tetragonal Ca₂AgAu₃Sn₄ (space group P-4m2)
functional: r2SCAN
electric field gradient Vzz at Ca: 1.02 ×10²¹ V/m²
Ca quadrupolar asymmetry parameter ηQ: 0.09
Ca quadrupolar coupling magnitude: 1.01 MHz
highest-frequency Ca NQR line: 0.215 MHz
electric field gradient Vzz at Ag: -2.23 ×10²¹ V/m²
Ag quadrupolar asymmetry parameter ηQ: 0.00

trigonal CoAg₄Cu₃ (space group P3m1), ε_biax = -1.5% in the (10-10) plane
functional: PBEsol
volume: 13.9 A^3/atom

tetragonal BaRh₂P₂ (space group I4/mmm), neutral Rh antisite on the P site (RhP), supercell size: 25 atoms, reference: pure elements
functional: MACE-MPA-0 (machine-learned potential)
E_f: 1.97 eV

rhombohedral Sc₄PdGaAl₂ (space group R-3m)
functional: r2SCAN
volume: 18.9 A^3/atom

MgZn2-type BaMg₂
functional: r2SCAN
formation energy: -0.10 eV per atom
measured: formation enthalpy -6.4 kJ/mol (Laves phase)

orthorhombic Na₂BeGe₂O₆ (space group Fdd2)
functional: r2SCAN shifted to the HSE06 gap
threshold energy for direct absorption of 1 per micrometer: 5.81 eV
computed offset of the absorption onset above the band gap: 0.38 eV
threshold energy for direct absorption of 10 per micrometer: 6.41 eV
direct absorption coefficient at 589 nm: 0.00 per μm
theoretical maximum power conversion efficiency of a 0.5 μm thick solar cell from direct absorption: 0.0 %

orthorhombic cesium octahydridotriborate (space group Cmcm)
functional: r2SCAN
energy offset between the first and second valence bands: 0.00 eV

La2Rh3IrGa4 (space group P-4m2)
functional: r2SCAN
computed E_gap with SO coupling: 0.00 eV

monoclinic Ba₃Si₂As₄ (space group C2/c), S replacing As (SAs), 8f lattice site located at 0.24, 0.43, 0.25
functional: HSE06
transition level ε(0/+1) measured from the VBM: 1.31 eV
transition level ε(0/+1) measured down from the CBM: 0.02 eV

monoclinic CaCoO₃ (space group P2₁/m)
functional: r2SCAN+U
maximum spin moment within an atomic sphere: 0.91 Bohr magnetons
stabilization energy of the best altermagnetic state over the best competing magnetic state: -1.9 meV per magnetic atom

tetragonal CePaTi₂O₈ (space group I-4)
functional: r2SCAN
absolute local spin moment on Ce including SOC: 0.78 Bohr magnetons
net spin magnetic moment including spin–orbit interaction: 0.93 μB per formula unit

monoclinic InTaSe₄ (space group C2/m)
functional: HSE06
computed bandgap energy: 0.19 eV

monoclinic Pb₂TmSbO₆ (space group C2/m)
functional: r2SCAN
formation energy: -2.10 eV per atom

orthorhombic Ba₂MnScSe₅ (space group Cmc2₁)
functional: r2SCAN+rVV10
ρλ figure of merit along the worst transport axis: 584 ×10⁻¹⁶ Ω m²
spin polarization of the current: 100 %

tetragonal CaGdON (space group P4/mmm)
functional: r2SCAN shifted to the HSE06 gap
ordinary refractive index at 589 nm: 2.44
index of refraction along c at a wavelength of 589 nm: 2.49

tetragonal Fe₆AlGe (space group P4/mmm)
functional: vdW-DF-cx+SOC
net magnetization: 1.67 μB per atom

tetragonal Rh₂AgSn₂ (space group P4/mbm)
functional: r2SCAN
G-modulus: 51.1 GPa
Young's modulus E: 138 GPa
Poisson's ratio ν: 0.35
calculated density: 10.4 g/cc
B: 149 GPa
universal elastic anisotropy index: 0.21

tetragonal ordered Ba₀.₇₅Ca₀.₂₅ (space group I4/mmm), using the Ba₃Sr cell parameters
functional: PBEsol
basal-plane resistivity scaling figure of merit (ρ0λ): 34.29 10⁻¹⁶ Ω m²
out-of-plane (c-axis) ρλ product: 31.38 10⁻¹⁶ Ω m²

magnesium monoxide, pair made of N replacing O and Al replacing Mg (NO–AlMg)
functional: HSE06
remark: Al_Mg–N_O(+4) may not be converged
transition level ε(+2/+4) measured from the VBM: 0.15 eV
transition level ε(+2/+4) measured down from the CBM: 6.39 eV

trigonal MgThI₆ (space group P-31m)
functional: LDA
formation energy: -1.48 eV per atom

monoclinic Yb₂W₂C₃ (space group C2/m)
functional: r2SCAN
saturation magnetization: 0.082 T
DOS spin polarization at EF: -75 %

rhombohedral In₂(CN₂)₃ (space group R-3c)
functional: r2SCAN
elastic constant C11: 89.2 GPa
elastic constant C12: 47.7 GPa
elastic constant C13: 61.7 GPa
elastic constant C33: 343 GPa
elastic constant C44: 22.0 GPa
elastic constant C14: 0.5 GPa

tetragonal FrLiMgS₂ (space group I-4m2)
functional: r2SCAN+rVV10
NN Li–S separation: 2.46 Å
NN Mg–S separation: 2.46 Å
NN Fr–S separation: 3.74 Å

rucklidgeite (PbBi₂Te₄), mobile holes (h⁺)
functional: r2SCAN+SOC
remark: The undoped crystal's own electrons and holes change the coefficient by 10 μV/K or more up to 10¹⁹ per cm³ at 300 K, up to 10²⁰ at 600 K and up to 10²⁰ at 900 K, and the second set's often at heavier doping and lower temperature too. Those values hang on the gap, and on giving electrons and holes the same relaxation time. r2SCAN usually makes a gap too narrow. HSE06 gives these bands a gap of 0.11 eV
maximum power factor per unit relaxation time (PF/τ) at 300 K: 18 ×10¹⁰ W/(m K² s)
maximum power factor per unit relaxation time (PF/τ) at 600 K: 38 ×10¹⁰ W/(m K² s)

rhombohedral K₄ZnAs₂ (space group R-3m)
functional: AFQMC on cohesion (with the RPA's size correction)
AFQMC cohesive energy: 2.04 eV per atom
fraction of the cohesive energy due to electron correlation: 50.9 %

tetragonal Mg₃SnTe₄ (space group P4/mmm)
functional: HSE12s
isotropic shear modulus μ (Hill approximation): 30.38 GPa
VRH Young's modulus: 75.47 GPa
c11: 83.80 GPa
c12: 37.35 GPa
c13: 23.00 GPa
c33: 105.0 GPa

rhombohedral MgNiO₂ (space group R-3m)
functional: r2SCAN+U
hull distance: 10 meV/atom
calculated density: 5.18 g/cc

trigonal Ce₂PaO₆ (space group P-3m1)
functional: r2SCAN
free-carrier plasma energy without interband screening: 0.36 eV
lowest principal unscreened plasma frequency: 0.13 eV
lowest plasmon excitation energy: 0.25 eV
interband absorption edge: 3.36 eV
spectral width of the transmission window above the plasmon: 3.11 eV
solar-weighted absorptance of an optically thick sample: 83 %

monoclinic Tl₂NpTe₃ (space group C2/m)
functional: r2SCAN+rVV10
net magnetization: 0.00 μB per atom

hexagonal Mg₄Rh₂GeSi (space group P-6m2)
functional: r2SCAN
rhodium 4d occupation number per atom: 8.7
occupied Rh 4d band centre relative to EF: -2.78 eV
germanium 4s occupation number per atom: 1.6
occupied Ge 4s band centre relative to EF: -9.13 eV
germanium 4p occupation number per atom: 3.5
occupied Ge 4p band centre relative to EF: -3.32 eV

tetragonal TaNi₂(112)/cubic BaS(100) interface
functional: r2SCAN+rVV10
shortest nearest-neighbor distance across the interface: 2.44 Å
interfacial dipole: 1.25 eV

trigonal KSr₂ThCu₃Zn (space group P3m1)
functional: r2SCAN+rVV10
formation energy: -0.09 eV per atom